r2SCAN+U run on CoTi2O2(PO4)2 [P21/c], neutral O vacancy, site 4e at 0.06 0.75 0.41, O-rich finished: defect formation energy = 4.95 eV